Simulation summary

## Al2Bi6Ca5 (space group Pbam)
r2SCAN+rVV10 results
unit cell volume (26 atoms): 793.3 Å³
volume per atom: 30.51 Å³

## Ir2ScZr (space group Cmmm)
DFT (PBEsol) results
unit cell volume: 134.8 Å³
number of formula units Z: 2
volume per atom: 16.85 Å³

## CGaMo2 (space group P-6m2)
SCAN+rVV10 results
unit cell volume: 51.55 Å³
number of atoms in the cell: 4
volume per atom: 12.89 Å³

## SiI3 (space group R-3)
optPBE-vdW results
unit cell volume (hexagonal axes): 1049 Å³
number of atoms in the cell: 24

## AcLaS4Tl2 (space group P2/m)
HSE06 hybrid DFT results
unit cell volume: 244.0 Å³
number of formula units Z: 1

## CsF3Mo (space group Pm-3m)
DFT (PBEsol) results
unit cell volume (Z = 1): 78.49 Å³

## Ag2Se2Sr (space group P-3m1)
PET-OMAD-S (machine-learned potential) results
unit cell volume: 118.6 Å³
number of atoms in the cell: 5
volume per atom: 23.72 Å³

## Pd8Sn3Pb (space group Pm)
DFT (PBEsol) results
unit cell volume: 200.6 Å³
number of formula units Z: 1
volume per atom: 16.72 Å³